DFT results

- CrPd₂O₆ [P1̄, triclinic]: DFT-HSE06 calculated VBM–CBM gap 1.53 eV
- Bi₂LuO₄Cl [P4/mmm, tetragonal], in the unit cell of SmBi₂O₄Cl: DFT (LDA) calculated VBM–CBM gap 1.09 eV
- LaCsSe₂ [R3̄m, rhombohedral]: DFT-HSE06 calculated VBM–CBM gap 2.94 eV
- TaLuO₄ [Cmcm, orthorhombic]: DFT-HSE06 calculated VBM–CBM gap 6.07 eV